Calculated properties

Bi1 F1 Pb1 Se2 (space group P4/nmm) by SevenNet-l3i5 (machine-learned potential) => volume of the unit cell 259.1 Å³, number of formula units Z 2
wurtzite GeC (space group P63mc) by r2SCAN+D3(BJ) => volume of the unit cell 47.36 Å³, number of atoms in the cell 4